First-principles data

La₄CuIn₃ (space group Pmm2, No. 25) by PBEsol → atomic volume 29.5 Å^3/atom
ZnV₁.₇₅Al₀.₂₅O₄ (space group I4₁/a, No. 88), substitutionally disordered alloy by HSE06 → computed band-gap energy 2.73 eV